With DFT (r2SCAN), we obtain for NaMo3S3 (P63/m) a T_vis of a 10 nm film of 40 %, a width of the hyperbolic region of 0.49 eV and an avg. Im ε_inter for λ from 800 to 2500 nm of 0.31.

With DFT (r2SCAN), we obtain for InCu₂Ba (No. 194) a T_vis of a 10 nm film of 46 %, a width of the hyperbolic region of 0.00 eV and an avg. Im ε_inter for λ from 800 to 2500 nm of 21.

With DFT (r2SCAN), we obtain for Ba3InSb2O9 (P-3m1) a T_vis of a 10 nm film of 92 %, a width of the hyperbolic region of 0.72 eV and an avg. Im ε_inter for λ from 800 to 2500 nm of 0.96.

With DFT (r2SCAN), we obtain for Ag₂Sr (No. 191) a T_vis of a 10 nm film of 39 %, a width of the hyperbolic region of 0.00 eV and an avg. Im ε_inter for λ from 800 to 2500 nm of 17.

With DFT (r2SCAN), we obtain for Ag₂Ca₂Sr (No. 139) a T_vis of a 10 nm film of 53 %, a width of the hyperbolic region of 0.00 eV and an avg. Im ε_inter for λ from 800 to 2500 nm of 33.

Calculations on Sr (No. 166) with DFT (r2SCAN) yield a T_vis of a 10 nm film of 51 %, a width of the hyperbolic region of 0.00 eV and an avg. Im ε_inter for λ from 800 to 2500 nm of 24.

Calculations on BiAg₄Sr (No. 216) with DFT (r2SCAN) yield a T_vis of a 10 nm film of 19 % and an avg. Im ε_inter for λ from 800 to 2500 nm of 19.

With DFT (r2SCAN), we obtain for AgPdCa₆ (No. 139) a T_vis of a 10 nm film of 61 %, a width of the hyperbolic region of 0.00 eV and an avg. Im ε_inter for λ from 800 to 2500 nm of 26.

Calculations on Y₄CNS₂ (No. 164) with DFT (r2SCAN) yield a T_vis of a 10 nm film of 53 %, a width of the hyperbolic region of 0.22 eV and an avg. Im ε_inter for λ from 800 to 2500 nm of 3.3.

Calculations on La6Mg5Ag (Cmmm) with DFT (r2SCAN) yield a T_vis of a 10 nm film of 30 %, a width of the hyperbolic region of 0.00 eV and an avg. Im ε_inter for λ from 800 to 2500 nm of 32.

With DFT (r2SCAN), we obtain for Sc₃YS₄ (No. 65) a T_vis of a 10 nm film of 78 %, a width of the hyperbolic region of 0.00 eV and an avg. Im ε_inter for λ from 800 to 2500 nm of 2.7.

Calculations on Ag3F (Pmm2) with DFT (r2SCAN) yield a T_vis of a 10 nm film of 58 %, a width of the hyperbolic region of 1.26 eV and an avg. Im ε_inter for λ from 800 to 2500 nm of 0.62.